Simulation summary

Ag2MgSnS4 [P-42m] by derived from AMSET without the carriers' screening of phonons (r2SCAN's bands fitted to HSE06's, with spin-orbit coupling), and from the phonons' Boltzmann equation (r2SCAN) => dimensionless figure of merit at 600 K, optimised over electron concentration, with the phonon thermal conductivity scaled from 300 K 0.453